First-principles data

Within r2SCAN+rVV10, C8H18Br4Si2 [P-1, No. 2] is found to have an E_hull of 43 meV per atom, a cohesive energy Ec of 4.03 eV atom⁻¹ and a mass density of 2.11 g/cc.

Within r²SCAN, Fe6IrSi [P4/mmm, No. 123] is found to have a Vzz at the Si nucleus of 0.27 ×10²¹ V/m² and a silicon electric field gradient (EFG) asymmetry parameter of 0.00.

the tetragonal LiOH(001)/rhombohedral Al2O3(01-12) interface was studied in r2SCAN+rVV10, where its work of interfacial separation equals 1.68 J m⁻², its smallest cross-interface atomic separation equals 1.89 Å and its interface dipole Δ equals -3.37 eV.

Cr3Rh [Pm-3n] was studied in r²SCAN, where its Vzz at the Cr nucleus equals 3.60 ×10²¹ V/m², its chromium electric field gradient (EFG) asymmetry parameter equals 0.03, its modulus of the chromium nuclear quadrupole coupling e²Qq/h equals 13.1 MHz, its highest-frequency Cr NQR line equals 6.53 MHz, its Vzz at the Rh nucleus equals 4.05 ×10²¹ V/m² and its rhodium electric field gradient (EFG) asymmetry parameter equals 0.00.

Ge3S4Te2 [P-3m1, No. 164] was studied in r2SCAN+rVV10, where its lowest optical-branch frequency at the BZ center (negative for an imaginary mode) equals 15.54 cm^-1.

Within r²SCAN, Ca2PdAl7 [P-4m2] is found to have an absorption cross section per particle volume (C_abs/V) for a small sphere immersed in water, 400 to 700 nm of 12 μm²/μm³ and an absorption cross section per particle volume (C_abs/V) for a small sphere immersed in water, 700 to 1350 nm of 4.9 μm²/μm³.

Ca2ZnAs2 [Cmc21, No. 36] was studied in r²SCAN, where its G equals 33.4 GPa, its E-modulus equals 82.5 GPa, its Poisson ratio equals 0.24, its mass density equals 4.14 g/cc, its bulk modulus B equals 50.4 GPa and its elastic anisotropy (universal index) equals 0.50.

Within HSE06, Ca2CrTaO6 [P21/c] is found to have a calculated band gap Eg of 4.18 eV.

Within rev-vdW-DF2, TaWS2Se2 [Pm] is found to have an E_f of -0.85 eV atom⁻¹.

Li2Mg[B6O7(OH)6]2·2H2O [P-1, No. 2] was studied in r2SCAN+rVV10, where its average QTAIM charge of Li equals 0.91 e, its average QTAIM charge of Mg equals 1.77 e, its average QTAIM charge of H equals 0.63 e, its average QTAIM charge of B equals 2.43 e and its average QTAIM charge of O equals -1.53 e.

Within r²SCAN, BaAl2Si2 [Pnma, No. 62] is found to have a bulk modulus B of 62 GPa.

osmium ditelluride [P-31m, No. 162] (temperature: 300) was studied in Boltzmann equation in PET-MAD, on a structure that the potential relaxed and DFT didn't, where its relative coherence contribution to the lattice thermal conductivity at 300 K (BTE, machine-learned potential) equals 1.34 %, its fraction of the scattering of heat-carrying phonons arising from four-phonon (4ph) processes at 300 K in a Boltzmann transport calculation with a machine learning interatomic potential (MLIP) equals 4.1 %, its mean free path above which phonons carry half of the heat at 300 K (Boltzmann transport, machine-learned potential) equals 55.1 nm, its lattice contribution to the a-axis thermal conductivity at 300 K (MLFF + BTE) equals 6.77 W/(m K), its MLIP-BTE κl ∥ b at 300 K equals 6.77 W/(m K) and its phonon thermal conductivity along the c axis at 300 K from the BTE with an ML potential equals 9.16 W/(m K).

Within r²SCAN, the (101) surface plane of FePd13 [C2/m, No. 12] is found to have a WF of 5.01 eV.

Within r²SCAN, a disordered solid solution of Sr1.5Ca0.5SiO4 [P21/c, No. 14] is found to have a mean atomic volume of 13.6 Å3/atom.

CsAs5S8 [Cm] was studied in r2SCAN+rVV10, where its net magnetization equals 0.00 μB/atom.

The (0001) surface plane of Cr2TiO8 [P-3m1, No. 164] was studied in r2SCAN+rVV10, where its surface IE (semilocal DFT) equals 8.79 eV and its surface χ (semilocal DFT) equals 6.93 eV.